Computed values

Calculations on HfTiSe3 (hafnium titanium selenide) [P21/m] with r2SCAN+rVV10 yield a unit-cell volume (Z = 4) of 446.6 Å³.
With r2SCANh, we obtain for Ga24SnSi7C8N24 [Cm] a unit-cell volume of 1425 Å³ and a number of formula units Z of 2.
With SG4, we obtain for Ga6N3PAs2 [P31m] a unit-cell volume (Z = 1) of 193.7 Å³.
Calculations on SiO2 [P6222] with PET-OMat-S (machine-learned potential) yield a unit-cell volume (9 atoms) of 126.2 Å³ and a volume per atom of 14.02 Å³.